According to GGA-PBEsol, H2 In1 K1 (space group Cmcm, #63) has a formation energy of -0.16 eV per atom.
According to r2SCAN+rVV10, Sb3 Se7 Y10 (space group C2/m, #12) has a formation energy of -1.85 eV per atom.
According to WC, O1 Ti6 (space group P-31m, #162) (remark: doubtful: it includes the strain energy of another functional's geometry) has a formation energy of -0.85 eV per atom.
According to vdW-DF-cx, Al3 Mo1 Ru4 (space group P4/mmm, #123) (remark: doubtful: it includes the strain energy of another functional's geometry) has a formation energy of -0.53 eV per atom.
At the MACE-MPA-0+D3(BJ) (machine-learned potential) level, Co1 Cu2 I4 (space group Fmm2, #42) shows a formation energy of -0.33 eV per atom.
According to r²SCAN, As1 S1 Sc3 (space group Pnma, #62) has a formation energy of -1.48 eV per atom.
At the r²SCAN level, Ba1 Sc2 Te4 (space group Cccm, #66) shows a formation energy of -1.50 eV per atom.
According to r2SCAN+SOC, As1 Sb1 Sr4 (space group P4/mmm, #123) has a formation energy of -1.03 eV per atom.